Simulation summary

crystal	space group	method	remark	result
Cr3Rh7	No. 12	MACE-MPA-0 (machine-learned potential)	not the ground state	cell volume V 275.4 Å³; number of atoms in the cell 20
B5BaKO9	No. 14	AM05	-	cell volume V (Z = 4) 815.4 Å³; volume per atom 12.74 Å³
Al2Nb	No. 191	PBEsol	-	cell volume V (3 atoms) 48.03 Å³
CaCl6Ge	No. 149	vdW-DF-cx	-	cell volume V 225.4 Å³; number of formula units Z 1; volume per atom 28.18 Å³
TmPdSn	P-62m	r2SCAN	-	cell volume V 189.1 Å³; number of formula units Z 3
Bi2FeO6Ti	No. 146	PBEsol	-	cell volume V (hexagonal axes, Z = 3) 370.1 Å³
Au2GeSe4Sr	No. 23	r2SCAN+rVV10	-	cell volume V 422.4 Å³; number of atoms in the cell 16
MgTa2Sn	P4/mmm	PET-MAD-S 1.6 (machine-learned potential)	-	cell volume V 75.23 Å³; number of formula units Z 1
RbSTl	No. 216	r2SCAN+rVV10	-	cell volume V (Z = 4) 420.1 Å³; volume per atom 35.01 Å³
CuFe2RuSi4Sr2	No. 21	r2SCAN+rVV10	-	cell volume V (20 atoms) 347.0 Å³
Li2CdSnS4	C2/m	HSE06+D3	-	cell volume V (32 atoms) 712.0 Å³
CSi	No. 91	B1WC	-	cell volume V 86.82 Å³; number of formula units Z 4; volume per atom 10.85 Å³
Ga3Y5	No. 193	r2SCAN+rVV10	-	cell volume V 419.7 Å³; number of formula units Z 2; volume per atom 26.23 Å³
Li4V3OF11	P1	r2SCAN+U	-	cell volume V 197.4 Å³; number of formula units Z 1
ilmenite-type LiNbO3	R-3	PBEsol+D3(BJ)-ATM	-	cell volume V (hexagonal axes) 322.0 Å³; number of formula units Z 6
CaCuSb	No. 129	r2SCAN	-	cell volume V 137.3 Å³; number of atoms in the cell 6